Task: estimate the PBEsol result for monoclinic Ba3RhO6 (No. 12) (remark: not the ground state).
Answer: total magnetic moment 2.94 μB per formula unit

Task: estimate the LDA+SOC result for MgSc2Mn (P4/mmm).
Answer: net moment per formula unit 0.71 μB

Task: estimate the PBE result for cubic LaFeS3 (No. 221) (remark: another spin order may be lower).
Answer: magnetic moment 2.66 μB per formula unit

Q: What does r2SCAN give for monoclinic Sn2O3 (No. 14)?
A: The magnetic moment per formula unit is 0.00 μB.

Task: estimate the r2SCAN result for monoclinic V4S2Te3Se3 (No. 6) (remark: another spin order may be lower).
Answer: magnetic moment 3.96 μB/formula unit

Task: estimate the r2SCAN result for cubic K2CaMgF6 (No. 225).
Answer: total spin moment per formula unit 0.00 μB

Task: estimate the PBEsol result for CoAg6Al (P4/mmm).
Answer: magnetic moment 0.00 μB/formula unit

Task: estimate the r2SCAN result for monoclinic BaLaC4 (No. 12).
Answer: total spin moment 0.00 μB per formula unit